{"compound": "Y3Pd2Cu", "space_group": "P2_1/m, monoclinic", "method": "r2SCAN", "elastic constant (C44) [GPa]": 29.9, "elastic constant (C55) [GPa]": 23.3, "elastic constant (C66) [GPa]": 35.0, "elastic constant (C15) [GPa]": -0.8, "elastic constant (C25) [GPa]": 1.0, "elastic constant (C35) [GPa]": 1.5}
{"compound": "Ni3ZnAl2", "space_group": "P4/mmm, tetragonal", "method": "MACE-MPA-0 (machine-learned potential)", "lowest optical phonon at the zone centre (negative if imaginary) [cm⁻¹]": 124.3}
{"compound": "CuInTiTe3", "space_group": "Cmcm", "method": "r2SCAN+rVV10", "shear modulus [GPa]": 21.1, "Young's modulus [GPa]": 53.5, "Poisson ratio": 0.27, "density [g/cm³]": 6.67, "hydrostatic bulk modulus [GPa]": 36.8, "universal anisotropy index": 1.7}
{"compound": "tetragonal Nb3Si (100)/TaN (10-11) [P-62m] stack", "method": "r2SCAN+rVV10", "work of separation [J/m²]": 4.04, "shortest distance across [Å]": 1.87, "contact potential [eV]": -0.52}